At the r²SCAN+SOC level, Al2 Fe5 Zn1 (space group I4/mmm, #139) shows a dimensionless magnetic hardness (κ) of 0.51, an upper bound on (BH)_max of 394 kJ/m³ and a magnetic polarization J (spin only) of 1.41 T.
According to r²SCAN+SOC, Fe2Pt3 (space group Fdd2) has a dimensionless magnetic hardness (κ) of 1.44, an upper bound on (BH)_max of 307 kJ/m³ and a magnetic polarization J (spin only) of 1.24 T.